Simulation summary

With DFT-r2SCAN, we obtain for orthorhombic ruthenium monophosphide [Pnma, no. 62] a cell volume of 107.8 Å³, a number of formula units Z of 4 and a volume per atom of 13.48 Å³.

With DFT-r2SCAN, we obtain for tetragonal NaMg2AlTe4 [I-42m, no. 121] a conventional cell volume (Z = 2) of 542.8 Å³ and a volume per atom of 33.92 Å³.

Calculations on rhombohedral CrVMo2O6 [R3, no. 146] with r²SCAN+U yield a cell volume V (hexagonal axes) of 328.5 Å³ and a number of atoms in the cell of 30.

Calculations on monoclinic Ce3Th3O11 [Pm, no. 6] with r²SCAN+U yield a unit-cell volume (Z = 1) of 260.3 Å³ and a volume per atom of 15.31 Å³.

Calculations on SnBi2Te4 [I-4m2] with PET-MAD-S 1.6 (machine-learned potential) yield a conventional cell volume (Z = 2) of 494.8 Å³ and a volume per atom of 35.34 Å³.

Calculations on trigonal VHf2Se6 [P-31m, no. 162] with rVV10 yield a cell volume of 217.1 Å³ and a number of formula units Z of 1.

With DFT-r2SCAN, we obtain for rhombohedral Na2AuZn3 [R-3m, no. 166] a unit cell volume (hexagonal axes) of 329.0 Å³ and a number of atoms in the cell of 18.

With SevenNet-l3i5 (machine-learned potential), we obtain for Be2Zn6S6TeSe [Pm] a unit cell volume of 326.2 Å³ and a number of formula units Z of 1.

With DFT-r2SCAN, we obtain for orthorhombic LiAlTi2O6 [Pmm2, no. 25] a unit cell volume (Z = 1) of 128.3 Å³.

Calculations on SrMg2Lu [P4/mmm] with DFT-PBEsol yield a unit-cell volume (Z = 1) of 118.2 Å³.

With DFT-HSE06, we obtain for Mn2Cd5Ga [Pbam] a unit cell volume (Z = 2) of 321.2 Å³.

With DFT (LDA), we obtain for trigonal CoNi2InSb [P3m1, no. 156] a cell volume V of 73.35 Å³ and a number of atoms in the cell of 5.